DFT results

According to r²SCAN+rVV10 shifted to the HSE06 gap, monoclinic C₆H₅BrN₂O in P2₁/c, #14 has a refractive index at long wavelengths of 1.80, an electronic permittivity of 3.24, a refractive index at 589 nm of 1.85, a birefringence at long wavelengths of 0.418, a birefringence at 589 nm of 0.464 and a Abbe number of 23. According to r²SCAN+rVV10 shifted to the HSE06 gap, triclinic C₁₈H₁₂FNO₃ in P-1, #2 has a refractive index at long wavelengths of 1.89, an electronic permittivity of 3.57, a refractive index at 589 nm of 1.99, a birefringence at long wavelengths of 0.357, a birefringence at 589 nm of 0.467 and an onset of direct absorption at 1 per μm of 2.78 eV. According to r²SCAN+rVV10 shifted to the HSE06 gap, K3NbTe2S2 in Fmm2 has a refractive index at long wavelengths of 2.27, an electronic permittivity of 5.15, a refractive index at 589 nm of 2.67, a birefringence at long wavelengths of 0.172, a birefringence at 589 nm of 0.649 and an onset of direct absorption at 1 per μm of 2.07 eV. At the r²SCAN+U shifted to the HSE06 gap level, monoclinic AgMn₃(H₂AsO₄)(AsO₄)₂ in C2/c, #15 shows a refractive index at long wavelengths of 1.82, an electronic permittivity of 3.31, a refractive index at 589 nm of 1.85, a birefringence at long wavelengths of 0.030, a birefringence at 589 nm of 0.031 and a Abbe number of 35. At the r²SCAN+U shifted to the HSE06 gap level, orthorhombic CaFeInO₄ in Cmcm, #63 shows a refractive index at long wavelengths of 1.93, an electronic permittivity of 3.72, a refractive index at 589 nm of 1.99, a birefringence at long wavelengths of 0.136, a birefringence at 589 nm of 0.151 and a Abbe number of 20. At the r²SCAN+rVV10 shifted to the HSE06 gap level, orthorhombic BaAu₂GeSe₄ in I222, #23 shows a refractive index at long wavelengths of 2.75, an electronic permittivity of 7.57, a refractive index at 589 nm of 3.15, a birefringence at long wavelengths of 0.229, a birefringence at 589 nm of 0.369 and an onset of direct absorption at 1 per μm of 2.16 eV. At the r²SCAN+rVV10 shifted to the HSE06 gap level, triclinic K₄SnSiSe₆ in P1, #1 shows a refractive index at long wavelengths of 2.11, an electronic permittivity of 4.44, a refractive index at 589 nm of 2.23, a birefringence at long wavelengths of 0.130, a birefringence at 589 nm of 0.152 and a Abbe number of 11. At the r²SCAN shifted to the HSE06 gap level, cubic Zn₄P₆ON₁₂ in I-43m, #217 shows a refractive index at long wavelengths of 1.97, an electronic permittivity of 3.89, a refractive index at 589 nm of 2.00, a Abbe number of 45, an onset of direct absorption at 1 per μm of 4.97 eV and a calculated onset above band gap of 0.33 eV. At the r²SCAN shifted to the HSE06 gap+SOC level, rhombohedral Y₂Te₃ in R-3, #148 shows a refractive index at long wavelengths of 2.81, an electronic permittivity of 7.88, a refractive index at 589 nm of 3.54, a birefringence at long wavelengths of 0.031, a birefringence at 589 nm of 0.024 and an onset of direct absorption at 1 per μm of 1.69 eV. At the r²SCAN+rVV10 shifted to the HSE06 gap level, monoclinic Ba₃Se₂Br₂ in C2/m, #12 shows a refractive index at long wavelengths of 1.91, an electronic permittivity of 3.63, a refractive index at 589 nm of 1.98, a birefringence at long wavelengths of 0.057, a birefringence at 589 nm of 0.071 and a Abbe number of 17. At the r²SCAN+rVV10 shifted to the HSE06 gap level, rhombohedral NaCeSe₂ in R-3m, #166 shows a refractive index at long wavelengths of 2.16, an electronic permittivity of 4.67, a refractive index at 589 nm of 2.24, a birefringence at long wavelengths of 0.114, a birefringence at 589 nm of 0.135 and a Abbe number of 19. At the r²SCAN shifted to the HSE06 gap level, K3LiPb2O6 in C2/m shows a refractive index at long wavelengths of 1.98, an electronic permittivity of 3.94, a refractive index at 589 nm of 2.07, a birefringence at long wavelengths of 0.094, a birefringence at 589 nm of 0.109 and a Abbe number of 14. At the r²SCAN+U shifted to the HSE06 gap level, monoclinic NiMn(PO₄)₂ in P2₁/m, #11 shows a refractive index at long wavelengths of 2.11, an electronic permittivity of 4.44, a refractive index at 589 nm of 2.55, a birefringence at long wavelengths of 0.028, a birefringence at 589 nm of 0.384 and an onset of direct absorption at 1 per μm of 2.09 eV. At the r²SCAN+rVV10 shifted to the HSE06 gap level, monoclinic K₃BSe₃ in C2/c, #15 shows a refractive index at long wavelengths of 1.94, an electronic permittivity of 3.75, a refractive index at 589 nm of 2.02, a birefringence at long wavelengths of 0.218, a birefringence at 589 nm of 0.269 and a Abbe number of 15. At the r²SCAN+rVV10 shifted to the HSE06 gap level, Cs3LaAc2S6 in C2/m shows a refractive index at long wavelengths of 2.09, an electronic permittivity of 4.37, a refractive index at 589 nm of 2.18, a birefringence at long wavelengths of 0.068, a birefringence at 589 nm of 0.084 and a Abbe number of 16. At the r²SCAN+rVV10 shifted to the HSE06 gap level, triclinic C₁₆H₁₇BrN₂O₄ in P-1, #2 shows a refractive index at long wavelengths of 1.78, an electronic permittivity of 3.18, a refractive index at 589 nm of 1.86, a birefringence at long wavelengths of 0.302, a birefringence at 589 nm of 0.420 and a Abbe number of 12. According to r²SCAN+rVV10 shifted to the HSE06 gap, monoclinic C₈H₁₆N₂S₄ in P2₁/c, #14 has a refractive index at long wavelengths of 1.84, an electronic permittivity of 3.40, a refractive index at 589 nm of 1.90, a birefringence at long wavelengths of 0.198, a birefringence at 589 nm of 0.225 and a Abbe number of 23. According to r²SCAN shifted to the HSE06 gap+SOC, orthorhombic YBiSiO₅ in Pbca, #61 has a refractive index at long wavelengths of 1.99, an electronic permittivity of 3.97, a refractive index at 589 nm of 2.04, a birefringence at long wavelengths of 0.014, a birefringence at 589 nm of 0.017 and a Abbe number of 30. According to r²SCAN shifted to the HSE06 gap, MgZn2P2 in P-3m1 has a refractive index at long wavelengths of 3.18, an electronic permittivity of 10.1, a refractive index at 589 nm of 3.56, a birefringence at long wavelengths of 0.031, a birefringence at 589 nm of 0.042 and an onset of direct absorption at 1 per μm of 2.75 eV. At the r²SCAN shifted to the HSE06 gap level, tetragonal Ba₃Hf₂O₅S₂ in I4/mmm, #139 shows a refractive index at long wavelengths of 2.14, an electronic permittivity of 4.58, a refractive index at 589 nm of 2.20, a birefringence at long wavelengths of 0.026, a birefringence at 589 nm of 0.034 and a Abbe number of 25. At the r²SCAN shifted to the HSE06 gap level, triclinic Ag₂PbCuF₈ in P-1, #2 shows a refractive index at long wavelengths of 2.27, an electronic permittivity of 5.15, a birefringence at long wavelengths of 1.062, a birefringence at 589 nm of 4.830 and an onset of direct absorption at 1 per μm of 1.96 eV. According to r²SCAN+rVV10 shifted to the HSE06 gap, monoclinic Ba₆Sb₂AsN in P2₁/c, #14 has a refractive index at long wavelengths of 2.79, an electronic permittivity of 7.81, a refractive index at 589 nm of 3.57, a birefringence at long wavelengths of 0.087, a birefringence at 589 nm of 0.297 and an onset of direct absorption at 1 per μm of 1.72 eV. At the r²SCAN shifted to the HSE06 gap level, monoclinic BaSmTcN₄ in P2₁/m, #11 shows a refractive index at long wavelengths of 2.48, an electronic permittivity of 6.13, a refractive index at 589 nm of 2.64, a birefringence at long wavelengths of 0.141, a birefringence at 589 nm of 0.163 and an onset of direct absorption at 1 per μm of 3.04 eV. According to r²SCAN shifted to the HSE06 gap, orthorhombic Ba₅ZrN₄F₂ in Amm2, #38 has a refractive index at long wavelengths of 2.32, an electronic permittivity of 5.39, a refractive index at 589 nm of 2.57, a birefringence at long wavelengths of 0.062, a birefringence at 589 nm of 0.221 and an onset of direct absorption at 1 per μm of 2.18 eV. According to r²SCAN+U shifted to the HSE06 gap, monoclinic Li₂VO(P₂O₇) in P2₁/c, #14 has a refractive index at long wavelengths of 1.70, an electronic permittivity of 2.88, a refractive index at 589 nm of 1.72, a birefringence at long wavelengths of 0.068, a birefringence at 589 nm of 0.075 and a Abbe number of 49. According to r²SCAN+rVV10 shifted to the HSE06 gap, orthorhombic NaTl₄Br₅ in Immm, #71 has a refractive index at long wavelengths of 2.13, an electronic permittivity of 4.56, a refractive index at 589 nm of 2.25, a birefringence at long wavelengths of 0.058, a birefringence at 589 nm of 0.067 and a Abbe number of 13. According to r²SCAN+rVV10 shifted to the HSE06 gap, triclinic AgBi₂Cl₈ in P-1, #2 has a refractive index at long wavelengths of 2.10, an electronic permittivity of 4.43, a refractive index at 589 nm of 2.00, a birefringence at long wavelengths of 0.334, a birefringence at 589 nm of 0.722 and an onset of direct absorption at 1 per μm of 1.70 eV. At the r²SCAN+rVV10 shifted to the HSE06 gap level, cubic Cd₃BeSe₄ in P-43m, #215 shows a refractive index at long wavelengths of 2.47, an electronic permittivity of 6.10, a refractive index at 589 nm of 2.76, an onset of direct absorption at 1 per μm of 2.14 eV, a calculated onset above band gap of 0.02 eV and an onset of direct absorption at 10 per μm of 3.30 eV. According to r²SCAN+rVV10 shifted to the HSE06 gap, rhombohedral TcH₆F₁₂ in R-3, #148 has a refractive index at long wavelengths of 1.56, an electronic permittivity of 2.44, a refractive index at 589 nm of 1.55, a birefringence at long wavelengths of 0.038, a birefringence at 589 nm of 0.030 and an onset of direct absorption at 1 per μm of 2.05 eV. At the r²SCAN shifted to the HSE06 gap level, CeTiO4 in P2/c shows a refractive index at long wavelengths of 2.39, an electronic permittivity of 5.69, a refractive index at 589 nm of 2.52, a birefringence at long wavelengths of 0.135, a birefringence at 589 nm of 0.151 and a Abbe number of 13. According to r²SCAN+rVV10 shifted to the HSE06 gap, triclinic C₃₀H₂₈N₆NiO₄S₂ in P-1, #2 has a refractive index at long wavelengths of 1.93, an electronic permittivity of 3.72, a refractive index at 589 nm of 2.04, a birefringence at long wavelengths of 0.526, a birefringence at 589 nm of 0.677 and a Abbe number of 9.0. At the r²SCAN+rVV10 shifted to the HSE06 gap level, hexagonal Cs₄K₂BiP in P-6m2, #187 shows a refractive index at long wavelengths of 2.68, an electronic permittivity of 7.16, a birefringence at long wavelengths of 0.081, a birefringence at 589 nm of 1.730 and an onset of direct absorption at 1 per μm of 0.95 eV.